| Formula | Space group | System | Theory | Remark | Result |
|---|---|---|---|---|---|
| PtTeSe on HfSeS | - | - | HSE06 with r2SCAN's spin-orbit shift | - | computed bandgap of HfSeS 1.41 eV; computed bandgap of PtTeSe 1.13 eV |
| Cu3AsS0.417Se3.583 | #121 | randomly mixed alloy | HSE06 | - | computed band gap 0.00 eV |
| ScPdAl4 | Cmcm | - | r2SCAN | - | ⟨V_Bader⟩(Sc) 12.4 Å^3; ⟨V_Bader⟩(Pd) 32.0 Å^3; ⟨V_Bader⟩(Al) 14.7 Å^3 |
| Fe2Pt2Ni3 | #139 | - | PET-OMat-S (machine-learned potential) | - | frequency of the lowest Γ-point optical mode (negative values denote imaginary frequencies) 47.82 cm-1 |
| SrCu4Ag | #65 | - | r2SCAN | - | magnetization M 0.00 Bohr magnetons per atom |
| corundum Al2O3 | #167 | V_O-mediated S_O diffusion, q = 0 | r2SCAN | At the highest saddle the closed shell isn't the lowest electronic state | ΔEm for migration in the (0 0 1) plane 4.92 eV; maximum E_saddle among steps that move the dopant 4.80 eV; upper limit of the migration energy for three-dimensional diffusion 5.23 eV |
| Eu2O2(SO4) | #15 | - | vdW-DF2 | - | enthalpy of formation -2.51 eV per atom |
| Li4Hg4In3 | #10 | - | r2SCAN | - | optical reflectivity R at 450 nm 74 %; optical reflectivity R at 550 nm 74 %; optical reflectivity R at 633 nm 76 %; optical reflectivity R at 650 nm 77 % |
| Zr6MnAg | #139 | - | r2SCAN+SOC | - | MAE density 0.074 MJ/m³; magnetic anisotropy energy (MAE) 0.079 meV per magnetic atom |
| TiVPt14 | #44 | - | SevenNet-0 (machine-learned potential) | - | bulk modulus K 248 GPa |
| CuSi2P3 | Cc | - | r2SCAN | - | C11 210 GPa; C12 60.9 GPa; C13 49.3 GPa; C22 208 GPa; C23 48.9 GPa; C33 215 GPa |
| YBiGeO5 | #61 | - | r2SCAN | - | energy spacing of the two uppermost valence bands 0.00 eV |
| CuGeS3 | #11 | evaluated at temperature T = 600 K | r2SCAN+rVV10 | - | force from third-order IFCs as % of that from second-order IFCs at classical thermal displacements 27; Γ_4ph as a percentage of Γ_total for heat-carrying phonons 19; 100 × κC/(κP + κC) 6 |
| B6C | Cmcm | - | r2SCAN | - | magnetization M 0.00 Bohr magnetons per atom |
| ordered YInSe0.5S2.5 | #1 | - | r2SCAN | - | enthalpy of formation -1.53 eV per atom |
| Mg2Hg2SeTe3 | Pm | - | r2SCAN | - | effective mass of electrons 0.12 m_0 |